B2 Ge1 V5 in I4/mcm, no. 140; r2SCAN meta-GGA; convex hull distance ΔE$_{hull}$ 0.0 meV per atom; cohesive energy of the solid 5.63 eV atom⁻¹; total DOS at the Fermi energy 0.44 per eV per atom; band value of the electronic specific heat coefficient 8.24 mJ/(mol K²); D$_{calc}$ 6.40 g cm⁻³
Al2 Au4 Ti3 in P$\bar{3}$m1, no. 164; r2SCAN meta-GGA; convex hull distance ΔE$_{hull}$ 85 meV per atom; cohesive energy of the solid 4.33 eV atom⁻¹; total DOS at the Fermi energy 0.43 per eV per atom; band value of the electronic specific heat coefficient 9.18 mJ/(mol K²); D$_{calc}$ 10.95 g cm⁻³; formation energy E$_{f}$ calculated with spin–orbit coupling (SOC) -0.477 eV atom⁻¹
Ni1 Pt2 Ta1 in Pmmn, no. 59; r²SCAN+DMFT at 600 K with a fixed double counting; magnetic-ion contribution to the states at the poorer edge of the DMFT gap (0 if there is no gap or a wide band sets it) 0.00 %; electronic heat capacity coefficient by DMFT 4.48 mJ/(mol K²)
Sc4CoRh2Pd in R-3m; r2SCAN meta-GGA; convex hull distance ΔE$_{hull}$ 30 meV per atom; cohesive energy of the solid 5.30 eV atom⁻¹; total DOS at the Fermi energy 0.40 per eV per atom; band value of the electronic specific heat coefficient 7.44 mJ/(mol K²); D$_{calc}$ 6.84 g cm⁻³